First-principles data

Hf3GeO8 in P-4m2 / PET-OMAD-S (machine-learned potential) / unit cell volume (Z = 1) 128.4 Å³
BaZnMgTe3 in Cmcm / DFT (PBEsol) / unit cell volume (24 atoms) 711.1 Å³
trigonal Ga4Al2As5Sb in P3m1 / GFN1-xTB (tight binding) / unit cell volume (Z = 1) 287.0 Å³ / volume per atom 23.91 Å³
trigonal NbPt4SSe9 in P3m1 / rev-vdW-DF2 / unit cell volume 315.8 Å³ / number of formula units Z 1
Be2Zn2STe3 in Cm / AM05 / unit cell volume 368.3 Å³ / number of formula units Z 2
Cs2CaH2Cl2 in P4/mmm / SevenNet-l3i5+D3(BJ) (machine-learned potential) / unit cell volume 225.3 Å³ / number of formula units Z 1 / volume per atom 32.18 Å³
tetragonal NaCu2PSe4 in I-42m / r2SCAN+D3(BJ) / unit cell volume (Z = 2) 349.8 Å³
hexagonal vanadium nitride (VN) in P6_3mc / DFT (PBEsol) / unit cell volume 41.55 Å³ / number of atoms in the cell 4
orthorhombic Rb-Li-Bi compound RbLi2Bi in Pmmn / DFT (r2SCAN) / unit cell volume (Z = 2) 250.5 Å³
GaSnO3 in P-31m / DFT (r2SCAN) / unit cell volume 147.7 Å³ / number of formula units Z 2
orthorhombic Sc-Ir-Al compound Sc6IrAl5 in Cmmm / DFT (r2SCAN) / unit cell volume 447.8 Å³ / number of formula units Z 2 / volume per atom 18.66 Å³
CaCo2B6 in Immm / DFT (r2SCAN) / unit cell volume (18 atoms) 157.7 Å³ / volume per atom 8.760 Å³
tetragonal CuSn2SbF8 in P4mm / rev-vdW-DF2 / unit cell volume (Z = 1) 176.5 Å³
tetragonal Zr-Mo-Ga compound ZrMo2Ga4 in I4/mmm / PET-OMat-S (machine-learned potential) / unit cell volume 229.8 Å³ / number of atoms in the cell 14
Ta5Al in Cmmm / PET-MAD-S 1.6 (machine-learned potential) / unit cell volume (Z = 2) 210.9 Å³
monoclinic Ag4HgGe2O7 in Cc / MACE-MPA-0+D3(BJ) (machine-learned potential) / unit cell volume (56 atoms) 833.2 Å³
TaVSe5 in Pm / PET-OMAD-S (machine-learned potential) / unit cell volume 196.8 Å³ / number of atoms in the cell 7
Mo6GaAl in Pm-3 / PET-OMat-S (machine-learned potential) / unit cell volume (8 atoms) 122.0 Å³ / volume per atom 15.25 Å³
PrNi3 in R-3m / DFT (r2SCAN) / unit cell volume (hexagonal axes) 539.3 Å³ / number of atoms in the cell 36
Bi2YS4Cl in C2/m / vdW-DF3-opt1 / unit cell volume (Z = 2) 381.1 Å³
cubic Ti-Ni-Ag compound TiNi2Ag in Fm-3m / DFT (PBEsol) / unit cell volume (16 atoms) 208.5 Å³
tetragonal Ba-Zn compound Ba2Zn in I4/mmm / DFT (r2SCAN) / unit cell volume 262.6 Å³ / number of atoms in the cell 6 / volume per atom 43.77 Å³
SrCdFeGaO5 in P212121 / r2SCAN+U / unit cell volume 459.7 Å³ / number of formula units Z 4
tetragonal In4AlN4As in I-4m2 / DFT (r2SCAN) / unit cell volume (Z = 2) 328.6 Å³